1. Hf3TaSe6Te2 (#10): r2SCAN+rVV10 cell volume V (12 atoms) 309.5 Å³
2. Ge5S4Se6 (#164): rev-vdW-DF2 cell volume V 325.0 Å³, number of formula units Z 1
3. Zn2SeTe (#156): DFT-PBE cell volume V 106.2 Å³, number of formula units Z 1
4. Ag2HgSnS2Se2 (#1): DFT-HSE06 cell volume V 639.3 Å³, number of atoms in the cell 24, volume per atom 26.64 Å³
5. Ti6Si2P (#189): DFT-r2SCAN cell volume V (9 atoms) 137.6 Å³
6. Cu5Al5Pb2 (#65): DFT-r2SCAN cell volume V (Z = 2) 406.6 Å³
7. Y3ZrS6 (#148): DFT-r2SCAN cell volume V (hexagonal axes, 60 atoms) 1485 Å³, volume per atom 24.75 Å³
8. LiMgIn2 (F-43m): optB88-vdW cell volume V (Z = 4) 375.6 Å³
9. K3Al2GaSb3H3 (#8): DFT (LDA) cell volume V (24 atoms) 579.8 Å³
10. Mo3Ir (#223): DFT-r2SCAN cell volume V (8 atoms) 122.6 Å³, volume per atom 15.32 Å³
11. YCo2C2 (#194): DFT-r2SCAN cell volume V (10 atoms) 111.8 Å³, volume per atom 11.18 Å³
12. CsAmSe2 (P63/mmc): r2SCAN+rVV10 cell volume V (8 atoms) 268.1 Å³
13. HfW2VC4 (I4/mmm): PET-MAD-S 1.6 (machine-learned potential) cell volume V 166.6 Å³, number of atoms in the cell 16, volume per atom 10.41 Å³
14. WTi3Se5Te3 (#156): rVV10 cell volume V 291.9 Å³, number of formula units Z 1
15. HfZrB4 (#191): DFT-r2SCAN cell volume V 60.43 Å³, number of formula units Z 1
16. C14H18Br2N2Pd (#2): rVV10 cell volume V (37 atoms) 372.8 Å³